DFT results

Task: estimate the r2SCAN with HSE06 band edges result for a Zr₅Ge₃ contact on BeTe(001) (remark: this method failed its lab check).
Answer: Schottky barrier to the conduction band 1.55 eV and Schottky barrier to the valence band 0.86 eV

Q: What does r2SCAN+rVV10 with HSE06 band edges give for R-3m Ti8C5(01-12) on P63cm YInO3(10-10) (remark: this method failed a lab check: a barrier's change between two metals on one substrate)?
A: The Schottky barrier to the conduction band is 0.05 eV and the Schottky barrier to the valence band is 3.53 eV.